Task: estimate the HSE06 result for CaPt2GeSi in P4/nmm.
Answer: calculated VBM–CBM gap 0.0 eV

Q: What does r2SCAN give for Lu2ZrO5 in Cmcm, #63?
A: The formation energy is -3.8 eV/atom.

Task: estimate the r²SCAN+rVV10 with HSE06 band edges result for the point defect V_Sr in Sr3ScP3 in P2_1/c, #14 (Wyckoff position 4e at (0.31, 0.74, 0.79)) (remark: further charges may be stable).
Answer: unpaired-electron count n_unp at a net charge of +3 1, unpaired-electron count n_unp at a net charge of +2 0.00, unpaired-electron count n_unp at a net charge of -1 1 and unpaired-electron count n_unp at a net charge of -2 0.00

Q: What does r²SCAN with HSE06 band edges give for interstitial H in O3-NaRhO2 in R-3m?
A: The (+1/0) donor level above the valence band is 1.77 eV, the (+1/0) donor level below the conduction band is 1.44 eV, the (0/-1) acceptor level above the valence band is 2.40 eV and the (0/-1) acceptor level below the conduction band is 0.82 eV.

Task: estimate the r²SCAN + SOC result for CdP4 in P2_1/c, #14 (remark: The undoped crystal's own electrons and holes change the coefficient by 10 μV/K or more up to 10¹⁹ per cm³ at 900 K, and the second set's often at heavier doping and lower temperature too. Those values hang on the gap, and on giving electrons and holes the same relaxation time. r2SCAN usually makes a gap too narrow. HSE06 gives these bands a gap of 1.03 eV).
Answer: undoped electrical conductivity normalised by relaxation time τ (third principal axis, 300 K) 7.4e-06 ×10¹⁸ per Ω m s, undoped electrical conductivity normalised by relaxation time τ (third principal axis, 600 K) 0.0083 ×10¹⁸ per Ω m s and undoped electrical conductivity normalised by relaxation time τ (third principal axis, 900 K) 0.11 ×10¹⁸ per Ω m s

Q: What does HSE06 + SOC give for CaZnSi in P63/mmc?
A: The ni at 300 K is 1.1e+20 cm^-3, the ni at 600 K is 1.5e+20 cm^-3 and the ni at 900 K is 2e+20 cm^-3.

Task: estimate the r2SCAN result for a neutral Ir vacancy in BaIrO5 in P-1 (Ir-rich).
Answer: energy of formation 2.8 eV

Task: estimate the r2SCAN result for YbAuGaAl2 in I4mm.
Answer: real permittivity ε′ at 633 nm 2.5 and ε″(633 nm) 19

Q: What does r²SCAN with HSE06 band edges give for the Ga2AsP(110)/TaSi2 interface (remark: this method failed a lab check: a barrier's change between two contacts on one III–V crystal; this method failed a lab check: a barrier's change between two nitrides or other such compounds on Si or Ge)?
A: The n-type SBH is 1.07 eV and the p-type SBH is 0.74 eV.

Task: estimate the r²SCAN+rVV10 result for C6H2Cl3NO2 in P-1, #2.
Answer: electron effective mass along an axis tilted 12 degrees from [111] 12 m_e and electron effective mass along an axis tilted 23 degrees from [11−1] 24 m_e

Q: What does HSE06, as a correction to r²SCAN+rVV10 give for the (110) face of Ga2SiS in I-42d, #122?
A: The surface ionization energy I from DFT-HSE06 is 5.63 eV and the HSE06 electron affinity of the most stable surface is 3.56 eV.

Task: estimate the r²SCAN+rVV10 result for TaRu(101)/RuAl(100).
Answer: work per unit area to separate the interface into two free surfaces 5.81 J/m², minimum distance across the interface d_min 2.44 Å and work function of TaRu minus that of RuAl 0.34 eV

Q: What does optB88-vdW give for Pt5Se6Te4 in P3m1 (at 2 GPa)?
A: The DOS near EF (about ±0.4 eV) is 0.325 states/eV per atom.

Q: What does r2SCAN give for ScPd4Ag3 in I4/mmm?
A: The real permittivity ε′ at 633 nm is -4.1 and the ε″(633 nm) is 24.

Task: estimate the r2SCAN result for LaZrS3 in Cmcm, #63.
Answer: resistivity–mean free path product along the worst axis 198 ×10⁻¹⁶ Ω m²

Q: What does r²SCAN+rVV10 give for CsAuTiSe3 in C2/m, #12?
A: The electron occupation of the 5p subshell per cesium atom is 6.0, the mean energy of the filled cesium 5p states measured from the valence band edge is -8.07 eV, the electron occupation of the 5d subshell per gold atom is 9.5, the mean energy of the filled gold 5d states measured from the valence band edge is -3.61 eV, the electron occupation of the 3d subshell per titanium atom is 2.7 and the mean energy of the filled titanium 3d states measured from the valence band edge is -2.11 eV.

Task: estimate the r²SCAN+DMFT at 600 K with a fixed double counting, paramagnetic, with an assumed rate for phonons result for Ru8Rh in I4/mmm, #139 (remark: with mostly assumed scattering).
Answer: DMFT resistivity at 600 K 9.00 uOhm cm and S (DMFT, 600 K) 2.3 μV K⁻¹

Q: What does a learned potential give for amorphous La55Si36Ti9 oxide?
A: The specific mass is 4.886 g cm⁻³, the number density (ρN) is 67.719 atoms/nm³ and the mean coordination number (CN) of cations is 6.013.

Task: estimate the r²SCAN+U result for BaLaFeTiO6 in F-43m, #216.
Answer: distance to the convex hull 51 meV atom⁻¹ and volumetric mass density 6.34 g cm⁻³

Q: What does r2SCAN give for KSn(SO4)F in P-1, #2?
A: The electron occupation of the 3p subshell per sulfur atom is 1.2, the mean energy of the filled sulfur 3p states measured from the valence band edge is -7.06 eV, the electron occupation of the 2p subshell per oxygen atom is 4.9, the mean energy of the filled oxygen 2p states measured from the valence band edge is -3.84 eV, the electron occupation of the 2p subshell per fluorine atom is 5.7 and the mean energy of the filled fluorine 2p states measured from the valence band edge is -4.07 eV.

Q: What does r²SCAN+rVV10 give for ordered Ba0.25Ca0.75S in P4/mmm, #123?
A: The E(VB) − E(VB−1) is 0.00 eV.

Q: What does HSE06 + SOC give for electron transport in Mg4P6N12Se in I-43m, #217?
A: The peak thermoelectric power factor per relaxation time at 900 K for a thermopower magnitude of 100 μV/K or more is 13 ×10¹⁰ W/(m K² s).

Task: estimate the r2SCAN result for NaLiTi3O7 in Fmmm, #69.
Answer: E(VB) − E(VB−1) 0.03 eV

Task: estimate the r2SCAN result for CuTi2Te4 in Fd-3m, #227.
Answer: calculated VBM–CBM gap 0.0 eV

Task: estimate the PBEsol+DMFT result for CuMnCl3I in P1, #1.
Answer: highest long-lived on-site d-electron moment in the paramagnetic (PM) phase 4.081 μB and max. d-shell μ_inst 4.164 μB

Q: What does r2SCAN give for TiRhZn in P-3m1?
A: The real permittivity ε′ at 633 nm is -1.9 and the ε″(633 nm) is 21.

Task: estimate the r2SCAN result for CaCdPb in P-62m, #189 (remark: metallic, and in good metals electrons carry most of the heat).
Answer: Pugh ratio (K/G) 1.76, longitudinal speed of sound 3.25 km s⁻¹, transverse speed of sound 1.85 km s⁻¹, Debye-averaged speed of sound 2.06 km s⁻¹, Debye temperature 202 K and minimal lattice thermal conductivity (k_min) 0.42 W/m·K

Task: estimate the r²SCAN+rVV10 result for the (100) face of In2SiS3 in P-1, #2 (top layer In, then S, from the bulk band edges).
Answer: VBM depth below vacuum 4.9 eV

Q: What does r2SCAN give for Co2TaSi3 in P-4m2, #115?
A: The calculated VBM–CBM gap is 0.0 eV.

Task: estimate the r2SCAN result for TbCo9Si4 in I4/mcm.
Answer: interband contribution to ε2 at 3 eV 12 and interband contribution to ε2 at 5 eV 9.1

Q: What does r2SCAN give for Ag2SbAsSe4 in Imma, #74?
A: The formation energy is -0.1 eV/atom.

Task: estimate the HSE06 result for ZnInGaSnO6 in R3.
Answer: formation energy -1.6 eV/atom